First-principles data

When MoNi3 in P63/mmc is calculated with RPA@r²SCAN, the formation energy is 0.01 eV/atom.
When CsLiTiF6 in Pbcn is calculated with DFT (r2SCAN), the formation energy is -3.53 eV/atom.
When FrAlPo2 in C2/c is calculated with DFT (PBEsol), the formation energy is -0.55 eV/atom.
We ran r²SCAN+rVV10 on La4Ir2Ag in R-3m and found that its formation energy is -0.54 eV/atom.
When SrPt$_{3}$Si$_{2}$ in P6$_{3}$/mmc is calculated with DFT (PBEsol), the formation energy is -0.86 eV/atom.
When EuBi$_{2}$O$_{4}$Cl in P4/mmm is calculated with DFT (r2SCAN), the formation energy is -2.02 eV/atom.
We ran LAK on W4Cu3 in P6/mmm (remark: doubtful: it includes the strain energy of another functional's geometry) and found that its formation energy is 0.38 eV/atom.
We ran DFT (PBEsol) on CaBe$_{2}$As$_{2}$ in P-3m1 and found that its formation energy is -0.64 eV/atom.
As measured, Co2Al5 (P63/mmc) has a formation enthalpy of -70 kcal/mol (hexagonal). When Co2Al5 in P63/mmc is calculated with DFT (r2SCAN), the formation energy is -0.41 eV/atom.
We ran DFT (r2SCAN) on Mn$_{2}$IrPt$_{5}$ in Pbam and found that its formation energy is -0.44 eV/atom.
When Au2InBS4 in I-4 is calculated with DFT (LDA) (remark: doubtful: it includes the strain energy of another functional's geometry), the formation energy is -0.27 eV/atom.
We ran r²SCAN+rVV10 on scandium(III) telluride (Sc$_{2}$Te$_{3}$) in P-31c and found that its formation energy is -1.44 eV/atom.
When kesterite-type copper cadmium tin selenide is calculated with DFT (PBEsol), the formation energy is -0.34 eV/atom.
We ran DFT (PBEsol) on Cr$_{2}$ZrS$_{4}$ in C2/m (ferromagnetic) and found that its formation energy is -1.00 eV/atom.
We ran SevenNet-l3i5 (machine-learned potential) on SrLa$_{2}$NbO$_{6}$ in R-3 and found that its formation energy is -2.97 eV/atom.
We ran r²SCAN+rVV10 on Cs$_{2}$RbAl$_{2}$AsSe$_{3}$ in Pnma and found that its formation energy is -1.19 eV/atom.
We ran DFT (r2SCAN) on Cs$_{4}$BaP$_{6}$O$_{18}$ in P31c and found that its formation energy is -2.55 eV/atom.
When Zn$_{5}$STe$_{4}$ in R3m is calculated with MS-B86bl (remark: doubtful: it includes the strain energy of another functional's geometry), the formation energy is -0.45 eV/atom.
We ran DFT (LDA) on CsNa$_{2}$Bi in Fm-3m and found that its formation energy is -0.41 eV/atom.
When post-perovskite calcium iridate is calculated with DFT (r2SCAN), the formation energy is -1.90 eV/atom.
When RhSeBr in P21/m is calculated with r²SCAN+rVV10, the formation energy is -0.56 eV/atom.
When Pt$_{3}$CuAl$_{2}$ in P4/mmm is calculated with r²SCAN+SOC (remark: doubtful: it includes the strain energy of another functional's geometry), the formation energy is -0.78 eV/atom.
We ran r²SCAN+rVV10 on Sr6Si2NH in P21/c and found that its formation energy is -0.63 eV/atom.
We ran HSE06+D3 on Y$_{2}$TeSe$_{2}$ in Immm and found that its formation energy is -1.99 eV/atom.